Formula, Space group, System, Method, Remark, E_form [eV]
rock-salt HfN, Fm-3m, "neutral N interstitial, 32-atom cell, Hf-rich", PET-OMat-S (machine-learned potential), -, 6.46
C3 Nb2 Ta2, #160, "neutral Ta vacancy (V_Ta) (3-fold site), supercell size: 28 atoms, reference: pure elements", PBE, -, 4.35
Ag1 Au3, #12, "neutral interstitial O atom (Oᵢ), 36-atom supercell, Au-rich conditions", r2SCAN, doubtful: it includes the strain energy of another functional's geometry, 1.72
CuPt-ordered InAlP₂, #160, "neutral interstitial Li atom (Liᵢ), supercell size: 28 atoms, reference: pure elements", PBE+D3, doubtful: it includes the strain energy of another functional's geometry, 0.28